With PBEsol, we obtain for Ho3GeSi4 in P-62c a unit cell volume (16 atoms) of 305.6 Å³ and a volume per atom of 19.10 Å³.
With r²SCAN+rVV10, we obtain for Ba2P7I in P2_1/m, no. 11 a conventional cell volume of 530.8 Å³, a number of atoms in the cell of 20 and a volume per atom of 26.54 Å³.
Calculations on ZnAg2SiTe3S in P1 with PET-OMat-S (machine-learned potential) yield a unit cell volume (Z = 1) of 224.8 Å³ and a volume per atom of 28.10 Å³.
With SevenNet-l3i5 (machine-learned potential), we obtain for AlSc3O6 in Pm, no. 6 a cell volume V (Z = 1) of 118.3 Å³ and a volume per atom of 11.83 Å³.
With r²SCAN0, we obtain for PdAg2O2 in Immm, no. 71 a cell volume (10 atoms) of 135.9 Å³.
With r²SCAN, we obtain for sodium triniobate (NaNb3O8) in Pmmn, no. 59 a conventional cell volume (24 atoms) of 341.0 Å³.
With r²SCAN+SOC, we obtain for AlPd2Pt in Fmmm, no. 69 a unit cell volume of 467.8 Å³, a number of atoms in the cell of 32 and a volume per atom of 14.62 Å³.
With r²SCAN+U, we obtain for Zr7Fe8Ca12Si5O48 in P-1, no. 2 a unit-cell volume (Z = 1) of 988.0 Å³ and a volume per atom of 12.35 Å³.